r2SCAN+rVV10 shifted to the HSE06 gap gives C18H10F12I2N2 (P-1) a refractive index at long wavelengths of 1.80, an electronic permittivity of 3.23, a refractive index at 589 nm of 1.88, a birefringence at long wavelengths of 0.527, a birefringence at 589 nm of 0.666 and a Abbe number of 11. HSE06 predicts that N on Te's site in HgZn3Te4 (Pmn21) (site 4b at 0.24 0.66 0.36) has a transition level above valence band (0/-1) of 0.05 eV and a transition level below conduction band (0/-1) of 1.59 eV. r2SCAN+rVV10 with HSE06 band edges predicts that ML Sb2Te3 contacted by Pb(111) (remark: this method failed a lab check: a barrier's change between two contacts, against spectra) has an electron barrier of -0.241 eV and a hole barrier of 0.975 eV. r2SCAN with HSE06 band edges predicts that Y vacancy in YAlO3 (Pnma) has a unpaired electrons (charge -2) of 1 and a unpaired electrons (charge -3) of 0.00. r2SCAN predicts that Ti4InGeC2 (P-6m2) has a states at the Fermi level per eV per atom of its element (Ti 3d) of 0.61, a states at the Fermi level per eV per atom of its element (In 5s) of 0.022, a states at the Fermi level per eV per atom of its element (In 5p) of 0.14, a states at the Fermi level per eV per atom of its element (Ge 4s) of 0.021, a states at the Fermi level per eV per atom of its element (Ge 4p) of 0.22 and a states at the Fermi level per eV per atom of its element (C 2p) of 0.035. r2SCAN predicts that Fe6Ge2B (P-62m) has an absorption of a small sphere in water (400 to 700 nm) of 15 μm²/μm³ and an absorption of a small sphere in water (700 to 1350 nm) of 3.9 μm²/μm³. r2SCAN+U+rVV10 and HSE06 predicts that Fe(CO3)(O2) (P1) has a strongest infrared line of 1364 cm-1, a strongest infrared line's intensity of 1977 km/mol, a total infrared intensity of 6368 km/mol and a highest polar longitudinal frequency of 1578 cm-1. r2SCAN predicts that Co2NiPd6 (Fmmm) has a mean Bader basin volume (Co) of 10.6 Å³, a mean Bader basin volume (Ni) of 10.8 Å³ and a mean Bader basin volume (Pd) of 15.3 Å³. r2SCAN+rVV10 gives the (100) surface plane of Cs2AgNdBr6 (Fm-3m) a surface energy of 0.27 J/m². r2SCAN+rVV10 predicts that P4/nmm HfSiS(001) on Fm-3m PbS(110) (remark: this method failed a lab check: work of separation) has a work of separation of 0.35 J/m². r2SCAN gives NaPtGaO4 (Imma) a density of 7.50 g/cm³, an energy above competing phases of 148 meV/atom and a cohesive energy of 4.33 eV/atom. r2SCAN predicts that KLi3Cu4F12 (C2/m) has an energy above hull of 36 meV/atom, a cohesive energy of 3.92 eV/atom and a density of 4.08 g/cm³. HSE06 with spin–orbit coupling predicts that cinnabar mercury(II) telluride has a undoped conductivity over relaxation time (a, 600 K) of 0.00094 ×10¹⁸ per Ω m s, a undoped conductivity over relaxation time (a, 900 K) of 0.033 ×10¹⁸ per Ω m s, a undoped conductivity over relaxation time (c, 600 K) of 0.0015 ×10¹⁸ per Ω m s and a undoped conductivity over relaxation time (c, 900 K) of 0.054 ×10¹⁸ per Ω m s. r2SCAN gives ScTiAl6 (P4/mmm) an interband ε2 (0.5 eV) of 57, an interband ε2 (0.75 eV) of 34, an interband ε2 (1 eV) of 19, an interband ε2 (1.25 eV) of 14, an interband ε2 (1.5 eV) of 15 and an interband ε2 (2 eV) of 25. PBEsol with spin–orbit coupling gives TaRh2Zn (I4/mmm) a superconducting temperature at other mu star (0.10) of 0.00 K and a superconducting temperature at other mu star (0.16) of 0.00 K. r2SCAN predicts that Rb2PuO2F4 (C2/m) has an electron density of states mass of 21 m_e, an effective density of conduction states at 300 K of 2.4e+21 per cm³, a distance to the next conduction band of its spin of 0.25 eV, a distance to the conduction bottom of the other spin of 0.36 eV, a hole density of states mass of 21 m_e and an effective density of valence states at 300 K of 2.4e+21 per cm³. r2SCAN with HSE06 band edges predicts that interstitial hydrogen (H_i) in ordered Ge0.25Si0.75O2 (P3_221) (growth conditions most conducive to defect formation) has a formation energy with Fermi level at valence band top (charge 0) of 2.61 eV and a formation energy with Fermi level at valence band top (charge -1) of 7.08 eV. r2SCAN with HSE06 band edges gives a manganese-on-zinc substitution (Mn_Zn) in BaZn3V2O8(OH)2 (R-3m) (remark: further charges may be stable; By its imaginary polar vibration the perfect crystal would distort at 0 K, and these numbers are for the undistorted form) a zero phonon line (hole capture at charge 0) of 2.66 eV. r2SCAN gives NaRhF5 (C2/c) a mean Bader charge (Na) of 0.92 e, a mean Bader charge (Rh) of 2.05 e and a mean Bader charge (F) of -0.59 e. HSE06 with spin–orbit coupling gives MgHg2Se2S (Cmc21) a undoped conductivity over relaxation time (900 K) of 0.0029 ×10¹⁸ per Ω m s. r2SCAN with spin–orbit coupling predicts that BaPtCl4 (I-4m2) has a r2SCAN gap with the coupling of 2.03 eV. HSE06 with r2SCAN's spin-orbit shift predicts that BiClTe/WSi2N4 bilayer has a theoretical lower sheet's gap of 2.73 eV. r2SCAN+rVV10 predicts that C8H4F3NO3 (Pnma) has a mean Bader charge (C) of 0.40 e, a mean Bader charge (H) of 0.14 e, a mean Bader charge (O) of -0.70 e, a mean Bader charge (N) of 0.38 e and a mean Bader charge (F) of -0.67 e. r2SCAN+D3(BJ)-ATM predicts that La2Rh3Cd (R-3m) has a formation energy of -0.62 eV per atom.